formula; space group; case; theory; remark; result; expt.
PbTiO3; P21/m; at 300 K; DFT (r2SCAN); -; "lattice thermal conductivity (a) 2.1 W/(m K); lattice thermal conductivity (b) 3.9 W/(m K); lattice thermal conductivity (c) 1.5 W/(m K)"; PbTiO3 (P4mm): thermal conductivity = 2 W/(m K) (single crystal)
La₂Rh₃Ir₃B₄; P2/m, no. 10; -; DFT (r2SCAN); -; "unscreened plasma energy of free electrons 4.40 eV; least unscreened plasma energy over polarisations 3.15 eV; lowest plasmon 12.89 eV; plasmonic quality −ε1/ε2 at 633 nm 0.05; sunlight absorbed by an opaque piece 45 %; daylight through a 10 nm film 27 %"; -
SrCaPtAl; R3m, no. 160; -; r²SCAN+rVV10; -; calculated band gap 0.00 eV; -
La₆TeSe₃S₂; C2/m, no. 12; -; r²SCAN+rVV10; -; "states at the Fermi level per eV per atom of its element (La 5d) 0.82; states at the Fermi level per eV per atom of its element (La 4f) 0.20; states at the Fermi level per eV per atom of its element (Te 5s) 0.002; states at the Fermi level per eV per atom of its element (Te 5p) 0.068; states at the Fermi level per eV per atom of its element (Se 4p) 0.067; states at the Fermi level per eV per atom of its element (S 3p) 0.061"; -
NaTlWS4; P21/m; -; r²SCAN+rVV10; -; "electron density of states mass 1.4 m_e; effective density of conduction states at 300 K 4.1e+19 per cm³; distance to the next conduction band 0.20 eV; hole mass 1.5 m_e; hole density of states mass 3.9 m_e; effective density of valence states at 300 K 1.9e+20 per cm³"; -
Ba₂IrO₅; Pnma, no. 62; (101) facet, 2 O termination above Ba; DFT (r2SCAN); -; calculated gap at face 0.23 eV; -
clinopyroxene MgGeO3; C2/c; interstitial O, in the growth that favours it most; r²SCAN with HSE06 band edges; further charges may be stable; "formation energy with Fermi level at valence band top (charge +2) 3.30 eV; formation energy with Fermi level at valence band top (charge +1) 2.81 eV; formation energy with Fermi level at valence band top (charge 0) 3.65 eV; formation energy with Fermi level at valence band top (charge -1) 6.49 eV; formation energy with Fermi level at valence band top (charge -2) 9.20 eV"; -
LaAu₄Ge; Cmcm, no. 63; -; DFT (r2SCAN); -; volume 20.7 Å³/atom; -
YSc4Ga5; P4/mmm; -; DFT (r2SCAN); -; "reflectance (450 nm) 58 %; reflectance (550 nm) 58 %; reflectance (633 nm) 59 %; reflectance (650 nm) 59 %"; -
Ag₂CuAl₃; Cmmm, no. 65; -; hybrid DFT (HSE06); -; formation energy -0.02 eV/atom; -
Al3P2As; Pmn21; -; GFN1-xTB (tight binding); -; lowest optical phonon at the zone centre (negative if imaginary) 59.53 cm⁻¹; -
C₁₄H₁₂O₄; P1̄, no. 2; -; r²SCAN+rVV10; -; "mean Bader charge (C) 0.17 e; mean Bader charge (H) 0.21 e; mean Bader charge (O) -1.22 e"; -